DFT results

compound  symmetry  case  functional  remark  result
anti-Ruddlesden-Popper Ca4Sb2O  No. 139  on the lattice of Ca4Bi2O  HSE06  -  calculated direct gap E_g,dir 1.910 eV
monoclinic YSbO2S  No. 11  -  r²SCAN  -  11 component of the elastic stiffness tensor in Voigt notation 108 GPa; 12 component of the elastic stiffness tensor in Voigt notation 56.7 GPa; 13 component of the elastic stiffness tensor in Voigt notation 43.1 GPa; 22 component of the elastic stiffness tensor in Voigt notation 154 GPa; 23 component of the elastic stiffness tensor in Voigt notation 66.3 GPa; 33 component of the elastic stiffness tensor in Voigt notation 137 GPa
monoclinic Fe2VTe3  No. 11  -  r²SCAN+rVV10  -  average Bader volume of Fe 13.4 Å^3; average Bader volume of V 11.8 Å^3; average Bader volume of Te 35.8 Å^3
MgRu2ZnGa2  P-3m1  -  r²SCAN  -  density 8.359 g/cc; average distance from each atom to its closest neighbor 2.576 Å; lattice parameter a 4.328 Å; unit cell dimension c 5.281 Å; average of the 14 shortest interatomic distances from the Ru site 2.831 Å
tetragonal NbW4Mo5  No. 123  -  r²SCAN  -  rigidity modulus 132 GPa; Young's modulus E 342 GPa; Poisson's ratio ν 0.30; density 13.6 g/cc; bulk modulus of elasticity 281 GPa; universal elastic anisotropy (A_U) 0.18
Ca3SbP  P21/c  -  r²SCAN+rVV10  -  number of electrons in occupied 5s states per Sb atom 1.8; mean energy of the filled antimony 5s states measured from the valence band edge -8.42 eV; number of electrons in occupied 5p states per Sb atom 4.9; mean energy of the filled antimony 5p states measured from the valence band edge -1.55 eV; number of electrons in occupied 3p states per P atom 5.0; mean energy of the filled phosphorus 3p states measured from the valence band edge -1.45 eV
TiS3(001) [P2_1/m] covered by Tb(10-10) [P6_3/mmc]  -  -  r²SCAN+rVV10  this method failed a lab check: work of separation  work of separation W_sep 3.55 J/m^2
Sb2Se3(101) [Pnma]/BaMg2Sb2(0001) [P-3m1] interface, coincidence cell 2  -  -  r²SCAN+rVV10 with HSE06 band edges  -  valence-band offset (Sb2Se3 minus BaMg2Sb2) -1.10 eV; conduction-band offset (Sb2Se3 minus BaMg2Sb2) -0.927 eV
orthorhombic Ba3Mg3Sn8  No. 71  -  r²SCAN  -  calculated bandgap energy 0.00 eV
Ag4Au9Ga2  P31m  -  r²SCAN  -  calculated bandgap energy 0.00 eV
trigonal Ti4CSb2N  No. 164  -  r²SCAN  -  E_form -0.96 eV atom⁻¹
hexagonal Ti3N  No. 182  -  r²SCAN  -  total magnetic moment per atom 0.00 Bohr magnetons per atom